First-principles data

## ScCr$_{6}$Si$_{6}$ in P6/mmm
DFT-r2SCAN results
formation energy per atom: -0.3 eV atom⁻¹

## MgSc$_{2}$Si$_{2}$O$_{8}$ in P2$_{1}$/c
DFT-r2SCAN results
shear modulus: 65 GPa
Young's modulus: 165 GPa

## Ce$_{2}$H$_{2}$ICl$_{3}$ in P3m1
r²SCAN+rVV10 results
magnitude of the Ce spin magnetic moment with spin-orbit coupling: 0.92 Bohr magnetons
total spin moment (SOC included): 1.98 μB per formula unit

## K$_{2}$Si$_{2}$O$_{5}$ in Cc
DFT-r2SCAN results
3p orbital population per K atom (occupied states): 6.0
centroid of the occupied K 3p PDOS (E$_{VBM}$ = 0): -11.27 eV
3p orbital population per Si atom (occupied states): 1.0
centroid of the occupied Si 3p PDOS (E$_{VBM}$ = 0): -4.48 eV
2p orbital population per O atom (occupied states): 5.2
centroid of the occupied O 2p PDOS (E$_{VBM}$ = 0): -2.47 eV

## C$_{2}$H$_{4}$N$_{2}$NiO$_{4}$ in P2$_{1}$/c
N12 results
remark: not the ground state; doubtful
electron effective mass: 8.22 m_e

## LuO$_{2}$ in P$\bar{1}$
PET-OMAD-S (machine-learned potential) results
lowest optical-branch frequency at the BZ center (negative for an imaginary mode): 49.33 1/cm

## Ta$_{5}$W$_{3}$ in P4/mmm, Ta-site Zr ($\mathrm{Zr_{Ta}}$) (site 3 of 3), 1-in-20 replacement
DFT-HSE06 results
near-Fermi-level density of states (DOS, window half-width ≈ 0.4 eV): 0.791 states/eV per atom

## Lu2Sc6SbAs7 in Imm2
MS-B86bl results
calculated bandgap energy: 0.0 eV

## Ca$_{3}$CrN$_{4}$ in Pnma
DFT-HSE06 results
calculated direct band gap: 2.55 eV
bandgap calculated with spin–orbit coupling (SOC): 2.55 eV

## FeGaRuO$_{6}$ in P$\bar{3}$1c
DFT-HSE06 results
calculated single-spin-channel band gap: 1.64 eV

## YPdSi2 in R-3m, on the lattice of YPdGe2
DFT-r2SCAN results
ρ$_{ab}$ (phonon-limited, 300 K): 30.09 μΩ cm
phonon resistivity ρ$_{ph}$ parallel to c at T = 300 K: 34.59 μΩ cm
electron-phonon coupling constant λ: 0.661
electron mean free path at 300 K: 5.965 nm

## Ba$_{2}$GaAsP in Pmmn
r²SCAN+rVV10 results
volume per atom: 30 Å3/atom

## AgSO$_{3}$ in P2$_{1}$/c
DFT-HSE06 results
calculated bandgap energy: 4.8 eV

## CuRhF$_{6}$ in R$\bar{3}$
DFT-HSE06 results
calculated direct band gap: 1.09 eV

## SrCaMgPBi in Cmc21
PET-MAD-S 1.6 (machine-learned potential) results
formation energy per atom: -1.1 eV atom⁻¹

## Tutton salt Tl$_{2}$Mg(SeO$_{4}$)$_{2}$·6H$_{2}$O
DFT-HSE06 results
calculated bandgap energy: 5.5 eV

## Fm$\bar{3}$m Al(100) deposited on R$\bar{3}$ Mo$_{3}$Te$_{4}$(10$\bar{1}$1)
r²SCAN+rVV10 results
ideal work of separation (W$_{sep}$): 0.862 J/m²
shortest interatomic distance across the interface: 2.59 Å
contact potential difference Φ(film) − Φ(substrate): -0.772 eV

## Sr$_{2}$BeN$_{2}$ in I4/mmm
DFT-r2SCAN results
formation energy per atom: -1.0 eV atom⁻¹

## Pnma Cr$_{3}$C$_{2}$(001) deposited on Pm$\bar{3}$m YMg(110)
r²SCAN+rVV10 results
ideal work of separation (W$_{sep}$): 3.28 J/m²
shortest interatomic distance across the interface: 2.51 Å
contact potential difference Φ(film) − Φ(substrate): 1.03 eV

## C$_{18}$H$_{12}$O$_{6}$Si in P$\bar{1}$
r²SCAN+rVV10 results
2p orbital population per O atom (occupied states): 4.5
centroid of the occupied O 2p PDOS (E$_{VBM}$ = 0): -3.43 eV

## Mn9CoGe4 in I222
DFT-r2SCAN results
density: 7.19 g/cm^3
energy above the convex hull of competing phases: 34 meV per atom
cohesive energy: 3.69 eV atom⁻¹
electronic density of states at the Fermi level N(E$_{F}$): 0.60 per eV per atom

## Ra2MoO3F4 in Cc
DFT-r2SCAN results
convex hull distance ΔE$_{hull}$: 0.0 meV per atom
cohesive energy: 5.38 eV atom⁻¹
density: 6.67 g/cm^3
E$_{form}$ (SOC): -3.314 eV atom⁻¹

## Ca$_{3}$LaRhO$_{6}$ in R$\bar{3}$c
DFT-r2SCAN results
5d orbital population per La atom (occupied states): 1.4
centroid of the occupied La 5d PDOS (E$_{VBM}$ = 0): -3.65 eV
4f orbital population per La atom (occupied states): 0.3
centroid of the occupied La 4f PDOS (E$_{VBM}$ = 0): -2.56 eV
4d orbital population per Rh atom (occupied states): 7.3
centroid of the occupied Rh 4d PDOS (E$_{VBM}$ = 0): -2.71 eV

## Pa$\bar{3}$ CoS$_{2}$(100) deposited on P$\bar{4}$m2 AlInP$_{2}$(001) [zincblende (100)]
r²SCAN+rVV10 results
remark: this method failed a lab check: work of separation
ideal work of separation (W$_{sep}$): 0.84 J/m²